DFT results

Crystal, Space group, Functional, Result
AgLaBaSi₃, #69, DFT-r2SCAN, reflectivity for light of wavelength 450 nm 43 %; reflectivity for light of wavelength 550 nm 46 %; reflectivity for light of wavelength 633 nm 40 %; reflectivity for light of wavelength 650 nm 39 %
GaCo₂Ta₂Sb, #122, DFT-r2SCAN, highest polar LO phonon frequency 331 cm⁻¹